Computed values

Within r2SCAN+rVV10, Mn₂RhTe₆ (P-31m, #162) is found to have a density of states at the Fermi energy including spin-orbit interaction of 0.23 per eV per atom.

Within r2SCAN+rVV10 and r2SCAN, AgBi₅S₈ (F-43m, #216) is found to have a maximum thickness-shear-mode (TSM) coupling coefficient k² of 0.4 %, a largest effective e_31 of a substrate-clamped film of 0.13 C/m² and a highest piezoelectric harvester figure of merit of 0.07 GPa.

In₃Te₂Se (I4/mmm, #139) was studied in r2SCAN+rVV10 (remark: metallic, and in good metals electrons carry most of the heat), where its bulk/shear modulus ratio equals 3.16, its longitudinal sound velocity equals 3.31 km s⁻¹, its shear sound velocity equals 1.56 km s⁻¹, its mean sound velocity v_m equals 1.76 km s⁻¹, its Debye temp. equals 172 K and its amorphous limit of the lattice thermal conductivity equals 0.39 W m-1 K-1.

Within HSE06, a defect pair of an In monovacancy and Hf at the In position in bixbyite indium sesquioxide (Ia-3, #206) (remark: the host may rearrange around Hf_In–v_In(+1)) is found to have a metastable trap level E_t − E_v (0/+) of 1.90 eV and a metastable trap depth E_c − E_t (0/+) of 0.70 eV.